compound	space group	system	method	remark	result
LaNiGa2	#166	-	DFT-r2SCAN	-	N(EF) 0.60 per eV per atom
Li2TiF6 (lithium hexafluorotitanate)	#136	p-type transport	r2SCAN with spin–orbit coupling	-	thermoelectric power (TEP) at 600 K with doping of 1e+18 per cubic centimetre 757 μV K⁻¹; thermoelectric power (TEP) at 600 K with doping of 1e+19 per cubic centimetre 559 μV K⁻¹; thermoelectric power (TEP) at 600 K with doping of 1e+20 per cubic centimetre 362 μV K⁻¹; thermoelectric power (TEP) at 600 K with doping of 1e+21 per cubic centimetre 179 μV K⁻¹
Ag2ScInO4	#164	In vacancy	r2SCAN with HSE06 band edges	further charges may be stable	free-to-bound emission linewidth at 300 K (electron capture in charge state -2) 0.41 eV
Sr2Co2N3	#115	-	DFT-r2SCAN	-	maximum local magnetic moment 1.70 μ_B; magnetisation μ0M 0.00 T; modulus of the electron spin polarization P(EF) 0.00 %; magnetic energy difference ΔE = E_other − EFM (lowest-energy other order) -159.5 meV per magnetic atom
YbAgGe	#189	-	BEEF-vdW	-	formation energy per atom -0.44 eV/atom
Li4Y3VO8	C2	-	DFT-HSE06	-	calculated smallest direct gap 3.30 eV
K2TiO3 (potassium metatitanate)	#63	K vacancy	r2SCAN with HSE06 band edges	further charges may be stable	ZPL of the conduction-band-to-defect transition (initial charge state 0) 4.21 eV; dFC (electron capture, initial charge state 0) 1.02 eV; mean phonon energy Eph for capture of an electron by the 0 charge state 65 meV; lower bound on the electron–phonon coupling strength (Huang–Rhys S) for electron capture at defect charge 0 15.8; classical nonradiative multiphonon (NMP) barrier for electron capture in charge state 0 2.48 eV; PL band maximum ħω_max for radiative capture of a CBM electron in charge state 0 3.19 eV
Sc5Zr5As6	#38	-	DFT-r2SCAN	-	formation energy per atom -1.19 eV/atom
AcI2Br	#63	-	r2SCAN+rVV10	-	E_hull 24 meV atom⁻¹; cohesion energy 4.06 eV/atom; density 5.90 g/cm3; formation energy with SOC -1.987 eV/atom
PdZnAs	F-43m	-	PBEsol+DMFT	-	highest long-lived on-site d-electron moment in the paramagnetic (PM) phase 0.009 μ_B; max. d-shell μ_inst 0.711 μ_B; ratio of the quasiparticle effective mass to the band mass 1.011
Zr2TiPd9	#123	-	DFT-r2SCAN	-	average Bader volume of Zr 12.4 Å³; average Bader volume of Ti 9.9 Å³; average Bader volume of Pd 16.9 Å³
WNbPt2	Cmmm	-	DFT-HSE06	-	DOS within ~0.2 eV of EF 0.541 states/eV per atom; avg. Fermi velocity vF 5.563 10⁵ m/s